Calculated properties

Hf18.18Si18.18N18.18O45.45 glass, S-on-O substitution (SO) by DFT-HSE06 (remark: this method failed its lab check in oxides; a learned potential made the glass; the carrier often lies away from the defect) → standard deviation of the (0/-1) charge transition level above the VBM across sites 0.27 eV, standard deviation of the (+2/0) charge transition level above the VBM across sites 0.42 eV
Sc40O60 glass, Al-on-Sc substitution (AlSc) by DFT-HSE06 (remark: this method failed its lab check; a learned potential made the glass; the carrier often lies away from the defect) → standard deviation of the (+1/0) charge transition level above the VBM across sites 0.19 eV, standard deviation of the (0/-1) charge transition level above the VBM across sites 0.23 eV
Zr18.18Al18.18O63.64 glass, Si-on-Al substitution (SiAl) by DFT-HSE06 (remark: this method failed its lab check; a learned potential made the glass; the carrier often lies away from the defect) → standard deviation of the (+1/0) charge transition level above the VBM across sites 0.16 eV, standard deviation of the (0/-1) charge transition level above the VBM across sites 0.35 eV, standard deviation of the (+1/-1) charge transition level above the VBM across sites 0.19 eV
Te33.33O66.67 glass, Cl-on-O substitution (ClO) by DFT-HSE06 (remark: this method failed its lab check; a learned potential made the glass) → standard deviation of the (+1/0) charge transition level above the VBM across sites 0.22 eV
amorphous Ta2O5, interstitial N by DFT-HSE06 (remark: this method failed its lab check; a learned potential made the glass) → standard deviation of the (+1/-3) charge transition level above the VBM across sites 0.18 eV
amorphous SnO2, Mo on Sn's site by DFT-HSE06 (remark: this method failed its lab check; a learned potential made the glass; often metastable) → standard deviation of the (+1/0) charge transition level above the VBM across sites 0.32 eV
La40O60 glass, N-on-O substitution (NO) by DFT-HSE06 (remark: this method failed its lab check; a learned potential made the glass) → standard deviation of the (+1/0) charge transition level above the VBM across sites 0.25 eV, standard deviation of the (0/-1) charge transition level above the VBM across sites 0.26 eV, standard deviation of the (+1/-1) charge transition level above the VBM across sites 0.19 eV
Zr33.33O66.67 glass, Ni at an interstitial site (Ni(i)) by DFT-HSE06 (remark: this method failed its lab check; a learned potential made the glass) → standard deviation of the (+3/+2) charge transition level above the VBM across sites 0.35 eV, standard deviation of the (+2/+1) charge transition level above the VBM across sites 0.22 eV, standard deviation of the (+1/0) charge transition level above the VBM across sites 0.35 eV
Hf33.33O66.67 glass, N at an interstitial site (N(i)) by DFT-HSE06 (remark: this method failed its lab check; a learned potential made the glass) → standard deviation of the (+1/0) charge transition level above the VBM across sites 0.31 eV, standard deviation of the (0/-1) charge transition level above the VBM across sites 0.28 eV, standard deviation of the (-1/-2) charge transition level above the VBM across sites 0.49 eV, standard deviation of the (-2/-3) charge transition level above the VBM across sites 0.32 eV, standard deviation of the (+1/-1) charge transition level above the VBM across sites 0.22 eV, standard deviation of the (-1/-3) charge transition level above the VBM across sites 0.28 eV